First-principles data

r2SCAN meta-GGA run on Heusler SnPd2Ti finished: formation enthalpy = -0.61 eV per atom
optB86b-vdW run on PdCsBr3 in Pm-3m finished: calculated density = 5.51 g/cc, ΔE vs. competing phases = -23 meV atom⁻¹, D(E_F) = 0.25 per eV per atom
r2SCAN meta-GGA run on Pb9AgCs3 in P-62m finished: cell volume per atom = 44.3 Å3/atom
r2SCAN meta-GGA run on RhBa2N2 in I4/mmm finished: calculated density = 6.01 g/cc, crystal binding energy relative to isolated atoms = 4.35 eV per atom, D(E_F) = 0.68 per eV per atom
r2SCAN meta-GGA run on K2CoH7 in Imm2, no spin finished: formation enthalpy = -0.22 eV per atom
DFT (PBEsol) run on cubic SrTiO3 in Pm-3m, at 3 GPa finished: mean clamped-ion dielectric constant = 6.331, orientationally averaged refractive index in the long-wavelength limit = 2.516, optical anisotropy Δn (n_e − n_o) = 0.000; vs measured: SrTiO3 (Pm-3m) at ambient pressure: electronic permittivity 6.1 (from refractive index squared); SrTiO3 (cubic, Pm-3m) at ambient pressure: refractive index 2.41 (mean index); SrTiO3 (phase not stated) at ambient pressure: size of the birefringence 0.001 (single crystal, 99% 18O-substituted, ferroelectric, approximate low-temperature maximum, zero field, rotating analyzer)
r2SCAN meta-GGA run on SnCl3 in C2 finished: formation enthalpy = -1.12 eV per atom
r²SCAN's bands with HSE06's correction to the gap (with spin-orbit coupling) run on TaSn2AlO6 in R3, temperature: 300, carriers: holes, doping: 19 finished: theoretical E_g^SOC = 3.36 eV
r2SCAN meta-GGA run on ZrTaSi in Ima2 finished: theoretical band gap E_g = 0.00 eV
mBJ run on PbH2GeO4 in I-42d, at 6 GPa finished: theoretical band gap E_g = 5.24 eV
r²SCAN+D3(BJ) run on LiBGeSe4 in I-4 finished: orientationally averaged effective hole mass (harmonic average) = 0.619 m_e
DFT (PBE) run on CaVS3 in P4mm, spins alternating (110) planes finished: density of states within about 0.4 eV of the Fermi energy = 0.688 states/eV per atom, largest local magnetic moment (spin contribution) = 0.829 Bohr magnetons, total energy referenced to the ferromagnetically initialised calculation = 75.65 meV per V atom
vdW-DF-cx run on SrCu2O3 in Cmmm finished: theoretical band gap E_g = 0.16 eV
PW91 run on ordered Cd0.5Hg0.5Te in P3m1, at 1 GPa (remark: doubtful: so small a gap may close between the k-points) finished: theoretical band gap E_g = 0.05 eV
r2SCAN meta-GGA run on SnPdNb6 in Pm-3, wavelength: 633, thickness: 10 finished: metric chroma (C*) = 5, solar absorptance α_s (flat surface) = 33 %, daylight transmittance at a film thickness of 10 nm = 14 %, photon-energy span of the hyperbolic band = 0.00 eV, absolute reflectance anisotropy between polarizations at 633 nm = 0 points, spectrally averaged (400–700 nm) volume-normalised absorption of a small nanosphere in water = 11.0 μm² per μm³
DFT (PBEsol) run on AlB2P2As in I-4m2, +1.5% uniaxial strain along [001] finished: lattice parameter a = 3.426 Å, c-axis lattice parameter = 15.43 Å, calculated density = 3.401 g/cc, nearest-neighbor distance averaged over all atoms = 2.086 Å, minimum first-shell distance around As = 2.101 Å, longest As–X distance (X = first-shell neighbor) = 2.101 Å
r²SCAN+U run on Mn4CsO8 in C2/m finished: calculated density = 3.79 g/cc
SevenNet-0 (machine-learned potential) run on GaAlP2 in P-4m2, -2% biaxial strain in the (001) plane finished: ΔE vs. the undeformed cell = 4.929 meV atom⁻¹, average of the two in-plane principal stresses (tension taken as positive) = -1.935 GPa
G₀W₀@r²SCAN run on La3CaON3 in R3m finished: smallest direct energy gap from single-shot GW with r²SCAN orbitals and eigenvalues = 1.86 eV, direct QP gap minus fundamental QP gap (G_0W_0 from r2SCAN) = 0.00 eV
r²SCAN+D3(BJ) run on HfZrS4 in C2/m, sheet, 2 layers finished: cleavage energy = 0.35 J m⁻²
strained cells' stresses (r²SCAN+rVV10) run on Cd4ZnTe5 in I-4, temperature: 300, bands: hse06, carriers: electrons, doping: 19 finished: longitudinal (P-wave) modulus fed into AMSET = 65 GPa
r2SCAN meta-GGA run on AlV4 in I4/m finished: largest site-resolved magnetic moment = 1.77 Bohr magnetons, magnetization = 0.00 T, modulus of the electron spin polarization P(E_F) = 0.0 %, energy of the lowest non-ferromagnetic order relative to the ferromagnetic state = -142.3 meV per magnetic atom
r2SCAN meta-GGA run on NaGaC2O6 in R-3 finished: cell volume per atom = 10.1 Å3/atom
DFT (PBEsol) run on AlBP2 in R3m, -1.5% biaxial strain in the (11-20) plane finished: cell volume per atom = 15.5 Å3/atom